Compound & Symmetry & Theory & Remark & Result \\
\hline
K5Li15Si5O21 & P1 & r2SCAN & - & net magnetisation 0.00 μB per formula unit \\
Ir4Si3As2Te3 & P1 & r2SCAN+rVV10 & - & magnetic moment 0.00 μB per formula unit \\
AlGaPd2Co2Re2 & P-4m2 & HSE03 & another spin order may be lower & total magnetic moment 5.95 μB/formula unit \\
Zn14InGa3O20 & P21/m & r2SCAN & - & magnetic moment 0.00 μB/formula unit \\
Ni2Co2Mn & C2/m & r2SCAN & another spin order may be lower & total magnetic moment 8.64 μB per formula unit \\
Pd3Pt3Fe2 & P4mm & r2SCAN & another spin order may be lower & total magnetic moment per formula unit 9.18 μB \\
AuGdO3 & Pbcm & r2SCAN & - & net moment per formula unit 0.00 μB \\
Mn3La4Sb8 & I-42m & r2SCAN+rVV10 & - & magnetic moment 4.7 μB per formula unit \\
Ga2ScO2 & R-3m & r2SCAN & - & total magnetic moment per formula unit 0.00 μB \\
MgCrO2 & R-3m & LDA & not the ground state & net magnetisation 2.15 μB per formula unit \\
NiSi3P4 & I-42m & PBE & - & net magnetic moment 0.00 μB/formula unit \\
CuAs2O4 (copper(II) metaarsenite) & P4_2/mbc & rev-vdW-DF2 & - & magnetic moment 1.00 μB/formula unit \\
Os2CrMnO5F3 & Pmn2_1 & r2SCAN & - & net magnetic moment 0.00 μB/formula unit \\
Mg13HgSi7 & R3 & r2SCAN & - & net magnetic moment 0.00 μB per formula unit \\
RhNiCu & P4mm & HSE06 & another spin order may be lower & total magnetization per formula unit 2.13 Bohr magnetons \\
IrCoYb2O6 & C2/m & r2SCAN+U & - & net moment per formula unit 0.00 μB \\